Within r2SCAN+U, monoclinic FeO (iron oxide) in C2/c is found to have an E(lowest non-FM order) − E(FM) of -54.1 meV per magnetic atom. La2YFe4Rh2Si6 in I4/mmm was studied in r²SCAN, where its E(lowest non-FM order) − E(FM) equals -29 meV per magnetic atom. tetragonal MnRuO4 (manganese ruthenium oxide) in I41md was studied in r2SCAN+U, where its E(lowest non-FM order) − E(FM) equals -69 meV per magnetic atom.